[DFT (r2SCAN)] rock-salt LiCl: bulk modulus = 35 GPa; vs experimental value: bulk modulus 31.53 GPa (rock salt, single crystal, from stiffness constants)
[PET-OMAD-S (machine-learned potential)] Sc4BiSb3 in Pm-3m: bulk modulus = 67 GPa
[PET-OMAD-S (machine-learned potential)] CaMg2SbAs in P-3m1, 2 + 2 superlattice: bulk modulus = 44 GPa
[DFT (r2SCAN)] orthorhombic Pt2Gd in Imma, #74: bulk modulus = 130 GPa
[PET-OMAD-S (machine-learned potential)] Co3OsAl4 in Im-3m: bulk modulus = 195 GPa
[DFT (PBEsol)] B1 YAs: bulk modulus = 83 GPa
[DFT (r2SCAN)] cubic perovskite MgAgF3 in Pm-3m, #221: bulk modulus = 93 GPa
[PET-OMAD-S (machine-learned potential)] cubic Laves phase Al2La: bulk modulus = 62 GPa; vs experimental value: bulk modulus 69 GPa